Cs$_{4}$Rb$_{2}$MgV$_{2}$PoO$_{8}$ [P$\bar{3}$m1, #164] was studied in r²SCAN, where its total magnetic moment per formula unit equals 0.00 μB.
Within LAK, Ni$_{2}$TiAl [Fm$\bar{3}$m, #225] (remark: in its own antiferromagnetic order) is found to have a total magnetic moment per formula unit of 0.00 μB.
Within HSE03, potassium manganese chloride (KMnCl$_{3}$) [P4/mbm, #127] (remark: not the ground state) is found to have a total magnetic moment per formula unit of 5.0 μB.
KNi4O8 [R-3m] was studied in r²SCAN (remark: the magnetic order is undecided), where its total magnetic moment per formula unit equals 1.00 μB.
Within PBEsol+SOC, dicobalt silicide (Co$_{2}$Si) [P$\bar{6}$2m, #189] is found to have a total magnetic moment per formula unit of 1.64 μB.
UNb$_{2}$B$_{6}$ [P6/mmm, #191] was studied in PBE, where its total magnetic moment per formula unit equals 0.00 μB.
Ti$_{3}$MnB$_{4}$ [Pm, #6] was studied in r²SCAN, where its total magnetic moment per formula unit equals 0.00 μB.
Nb$_{3}$MnB$_{7}$ [Cmcm, #63] was studied in r²SCAN, where its total magnetic moment per formula unit equals 0.00 μB.
1T-palladium diselenide was studied in optB86b-vdW, where its total magnetic moment per formula unit equals 0.00 μB.
sodium trithiophosphate (Na$_{3}$POS$_{3}$) [R3m, #160] was studied in r²SCAN, where its total magnetic moment per formula unit equals 0.00 μB.
Cs$_{3}$Cu$_{2}$MnCl$_{8}$ [P2$_{1}$/m, #11] was studied in r2SCAN+U+rVV10, where its total magnetic moment per formula unit equals 4.00 μB.
Within r2SCAN+rVV10, RbTaWO6 [Imma] is found to have a total magnetic moment per formula unit of 0.00 μB.
Ge5C2F2 [P1] was studied in r2SCAN+rVV10, where its total magnetic moment per formula unit equals 0.00 μB.
Ir$_{3}$Co$_{4}$ [R3m, #160] was studied in r²SCAN (remark: another spin order may be lower), where its total magnetic moment per formula unit equals 8.48 μB.
In$_{2}$TeS$_{4}$ [I4/m, #87] was studied in r²SCAN, where its total magnetic moment per formula unit equals 0.00 μB.
Within r2SCAN+rVV10, TaNb4Te3S [Cm] is found to have a total magnetic moment per formula unit of 0.00 μB.
Bi(NH$_{2}$)S [Immm, #71] was studied in optB86b-vdW, where its total magnetic moment per formula unit equals 0.00 μB.
Within r2SCANh, CuGeAsSe [R3m, #160] is found to have a total magnetic moment per formula unit of 0.00 μB.
Zn$_{7}$GeF$_{16}$ [C2, #5] was studied in r²SCAN, where its total magnetic moment per formula unit equals 0.00 μB.
Within r²SCAN, Ta$_{2}$SnC [P6$_{3}$/mmc, #194] is found to have a total magnetic moment per formula unit of 0.00 μB.
Within r2SCAN+U, Ni3NbO6 [Pna21] (remark: the magnetic order is undecided) is found to have a total magnetic moment per formula unit of 1.0 μB.
niobium dioxide (NbO$_{2}$) [P2$_{1}$/c, #14] was studied in r2SCAN+rVV10, where its total magnetic moment per formula unit equals 0.00 μB.
A15 Nb$_{3}$Ir was studied in LDA, where its total magnetic moment per formula unit equals 0.00 μB.
Within r2SCAN+rVV10, SrIn$_{2}$P$_{2}$ [P6$_{3}$/mmc, #194] is found to have a total magnetic moment per formula unit of 0.00 μB.